| Formula | Symmetry | Theory | Remark | Result |
|---|---|---|---|---|
| YGe₃ | Cmcm, orthorhombic | DFT-PBE | - | total magnetic moment per formula unit 0.00 μB |
| K10Ge(PO4)4 | P1 | r2SCAN+rVV10 | - | total spin moment per formula unit 0.00 μB |
| Fe₃O₂(PO₄)₂ | P2₁/c, monoclinic | r2SCAN+U | - | magnetic moment per formula unit 0.00 μB |
| Li₂MnAlO₄ | P2₁/c, monoclinic | r2SCAN+U | - | magnetic moment 0.00 μB per formula unit |
| Cu₈Cr₄Ge₇O₂₄ | P2/m, monoclinic | DFT-HSE06 | the magnetic order is undecided | magnetic moment 0.00 μB per formula unit |
| Cs₈Cd₇In₈RuF₄₈ | Cm, monoclinic | PBE0 | the magnetic order is undecided | net moment per formula unit 4.00 μB |
| Ga2SO2F4(SO4)2 | P1 | r2SCAN+rVV10 | - | magnetic moment 0.00 μB/formula unit |
| AuRhS₂ | R-3m, rhombohedral | DFT-r2SCAN | - | magnetic moment 0.00 μB/formula unit |